Computed values

At the r2SCAN level, tetragonal ordered Hg0.25Cd0.25Zn0.5Te [No. 115] (remark: doubtful) shows a c-axis lattice thermal conductivity at room temperature of 1.280 W/mK.
According to r2SCAN, trigonal Mg3Cd2ZnTe6 [No. 156] (remark: doubtful) has a c-axis lattice thermal conductivity at room temperature of 3.046 W/mK.
At the r2SCAN level, rhombohedral In7P3As4 [No. 160] (remark: doubtful) shows a c-axis lattice thermal conductivity at room temperature of 18.60 W/mK.